{"formula": "Sr3FeN3", "sg": "P63/m", "case": "at 300 K", "xc": "r²SCAN", "remark": "metallic, and in good metals electrons carry most of the heat; the lattice part leaves out scattering by electrons, so may be too high", "phonon thermal conductivity along the a axis [W m-1 K-1]": 3.8, "κ_ph ∥ b [W m-1 K-1]": 3.8, "phonon thermal conductivity parallel to c [W m-1 K-1]": 6.7}
{"formula": "tetragonal Cs2UO4", "sg": "No. 139", "case": "at 300 K", "xc": "r²SCAN", "phonon thermal conductivity along the a axis [W m-1 K-1]": 5.1, "κ_ph ∥ b [W m-1 K-1]": 5.1, "phonon thermal conductivity parallel to c [W m-1 K-1]": 1.3}
{"formula": "CdPtCl6", "sg": "P-31c", "case": "at 300 K", "xc": "r2SCAN+rVV10", "phonon thermal conductivity along the a axis [W m-1 K-1]": 1.8, "κ_ph ∥ b [W m-1 K-1]": 1.8, "phonon thermal conductivity parallel to c [W m-1 K-1]": 0.63}
{"formula": "monoclinic BeP2O6", "sg": "No. 14", "case": "at 300 K", "xc": "r²SCAN", "phonon thermal conductivity (κ_ph) [W m-1 K-1]": 4.0, "κ_lat without phonon-isotope scattering [W m-1 K-1]": 4.0, "κ_ph with boundary scattering for 100 nm grains [W m-1 K-1]": 3.3, "lattice thermal diffusivity [mm²/s]": 1.9, "volumetric specific heat at constant volume [MJ/(m³ K)]": 2.06, "heat-capacity-weighted relative anharmonic linewidth (% of phonon frequency)": 2.0}